Calculations on W2Mo8Cr (space group C2/m, #12) with r2SCAN yield a unit cell volume of 337.6 Å³ and a number of atoms in the cell of 22. Calculations on MgSn2ZnO4 (space group Imm2, #44) with HSE06+D3 yield a volume of the unit cell of 266.5 Å³ and a number of formula units Z of 2. With PBEsol, we obtain for MnFePtNi3 (space group P4mm, #99) a cell volume (6 atoms) of 71.03 Å³. With HSE06+D3, we obtain for BaCdI4 (space group C2/c, #15) a unit cell volume (Z = 4) of 949.2 Å³ and a volume per atom of 39.55 Å³. With PBEsol, we obtain for ThAgPb (space group P6_3mc, #186) a unit cell volume of 151.1 Å³ and a number of atoms in the cell of 6. Calculations on KNa2GdI6 (space group R3, #146) with r²SCAN+rVV10 yield a unit cell volume (hexagonal axes, Z = 3) of 1221 Å³. Calculations on WMnRh6 (space group P4/mmm, #123) with PET-OMat-S (machine-learned potential) yield a conventional cell volume of 112.7 Å³, a number of formula units Z of 1 and a volume per atom of 14.09 Å³. With HSE06+D3(BJ), we obtain for Ti3Se2Te4 (space group P-3m1, #164) a cell volume (Z = 1) of 205.9 Å³.